Computed values

| Crystal | Symmetry | Method | Result |
|---|---|---|---|
| NiSbF5 | No. 2 | r2SCAN+U | modulus of the Ni atomic spin moment with SO coupling 1.74 Bohr magnetons |
| KPuSnS3 | No. 11 | r2SCAN+rVV10 | modulus of the Pu atomic spin moment with SO coupling 4.52 Bohr magnetons; net spin moment with SOC 4.84 μB per formula unit |
| UPS | P4/nmm | DFT-r2SCAN | modulus of the U atomic spin moment with SO coupling 2.05 Bohr magnetons; net spin moment with SOC 2.31 μB per formula unit |
| K4Pa3UN8 | No. 166 | DFT-r2SCAN | modulus of the U atomic spin moment with SO coupling 0.84 Bohr magnetons |
| CsNpVO6 | No. 74 | DFT-r2SCAN | modulus of the Np atomic spin moment with SO coupling 0.94 Bohr magnetons |
| V6AuAs | No. 200 | DFT-r2SCAN | modulus of the V atomic spin moment with SO coupling 1.11 Bohr magnetons |
| FrAgPaS3 | No. 63 | r2SCAN+rVV10 | modulus of the Pa atomic spin moment with SO coupling 0.86 Bohr magnetons |
| TlAgNpBr6 | P-31c | r2SCAN+rVV10 | modulus of the Np atomic spin moment with SO coupling 2.84 Bohr magnetons; net spin moment with SOC 2.88 μB per formula unit |